We ran r²SCAN on BaIn2F8 (C2/m) and found that its electron Frohlich coupling is 3.31, its electron polaron binding is 163 meV, its electron polaron mass is 0.99 m_e and its mean longitudinal polar phonon is 47 meV. When DyNiBi (F-43m) is calculated with r²SCAN, the electron Frohlich coupling is 0.152, the electron polaron binding is 3.3 meV, the hole Frohlich coupling is 0.085, the hole polaron binding is 1.9 meV, the hole polaron mass is 0.29 m_e and the mean longitudinal polar phonon is 22 meV. We ran r²SCAN on BaGeHfO5 (C2/c) and found that its electron Frohlich coupling is 2.43, its electron polaron binding is 143 meV, its electron polaron mass is 0.76 m_e, its hole Frohlich coupling is 6.00 and its mean longitudinal polar phonon is 57 meV. We ran r²SCAN+rVV10 and r²SCAN on Ag3Se2TaTe2 (Cmm2) and found that its electron Frohlich coupling is 0.319, its electron polaron binding is 5.8 meV, its electron polaron mass is 1.1 m_e, its hole Frohlich coupling is 0.221, its hole polaron binding is 4.0 meV and its hole polaron mass is 0.51 m_e. When alpha-lithium amide (I-4) is calculated with r²SCAN, the electron Frohlich coupling is 2.40, the electron polaron binding is 169 meV, the electron polaron mass is 0.91 m_e, the hole Frohlich coupling is 9.40 and the mean longitudinal polar phonon is 68 meV. We ran r²SCAN+rVV10 and r²SCAN on Bi2SSe2 (Pnma) and found that its electron Frohlich coupling is 1.22, its electron polaron binding is 27 meV, its hole Frohlich coupling is 1.20, its hole polaron binding is 25 meV and its mean longitudinal polar phonon is 21 meV. We ran r²SCAN on Rb5Li6B11O22 (C2) and found that its electron Frohlich coupling is 4.63, its electron polaron binding is 204 meV, its electron polaron mass is 2.1 m_e, its hole Frohlich coupling is 24.7 and its mean longitudinal polar phonon is 41 meV. When CaO6Sc2Ti (R3) is calculated with r²SCAN, the electron Frohlich coupling is 7.04, the hole Frohlich coupling is 3.87, the hole polaron binding is 343 meV and the mean longitudinal polar phonon is 84 meV. When InNOZn (Pmc21) is calculated with r²SCAN, the electron Frohlich coupling is 0.304, the electron polaron binding is 18 meV, the electron polaron mass is 0.091 m_e, the hole Frohlich coupling is 1.69, the hole polaron binding is 104 meV and the hole polaron mass is 2.9 m_e. We ran r²SCAN on NiAs-type magnesium selenide (P63/mmc) and found that its electron Frohlich coupling is 1.18, its electron polaron binding is 48 meV, its electron polaron mass is 0.46 m_e, its hole Frohlich coupling is 2.27, its hole polaron binding is 93 meV and its hole polaron mass is 3.2 m_e. When gamma-yttrium pyrosilicate is calculated with r²SCAN, the electron Frohlich coupling is 2.30, the electron polaron binding is 168 meV, the electron polaron mass is 0.86 m_e, the hole Frohlich coupling is 5.07, the hole polaron binding is 388 meV and the hole polaron mass is 14 m_e. We ran r²SCAN on Bi2BrO4Sm (P4/mmm) and found that its electron Frohlich coupling is 1.46, its electron polaron binding is 63 meV, its electron polaron mass is 0.36 m_e, its hole Frohlich coupling is 2.94, its hole polaron binding is 132 meV and its mean longitudinal polar phonon is 43 meV. When C3Ca3Se (P-6m2) is calculated with r²SCAN, the electron Frohlich coupling is 3.02, the electron polaron binding is 122 meV, the electron polaron mass is 2.8 m_e, the hole Frohlich coupling is 2.14, the hole polaron binding is 84 meV and the hole polaron mass is 1.2 m_e. When BiCu2LaO2S2 (P4mm) is calculated with r²SCAN, the electron Frohlich coupling is 1.03, the electron polaron binding is 37 meV, the electron polaron mass is 0.37 m_e, the hole Frohlich coupling is 2.84 and the hole polaron binding is 104 meV. We ran r²SCAN on La3O6Rh (R-3) and found that its electron Frohlich coupling is 7.13 and its mean longitudinal polar phonon is 56 meV. When SrCaMgBi2 (Cmc21) is calculated with r²SCAN+rVV10 and r²SCAN, the electron Frohlich coupling is 0.673, the electron polaron binding is 12 meV, the electron polaron mass is 0.32 m_e, the hole Frohlich coupling is 0.499, the hole polaron binding is 9.1 meV and the hole polaron mass is 0.19 m_e.